Crystal  Symmetry  Method  Result
La3Ni2RhSn3  P-62m  r²SCAN  ε_1 at 633 nm 8.1; imaginary permittivity ε″ at 633 nm 26
TlSbF6  R-3  r²SCAN+rVV10  volumetric mass density 5.94 g/cm^3; energy relative to the most stable decomposition products -166 meV atom⁻¹; cohesive energy per atom 3.77 eV/atom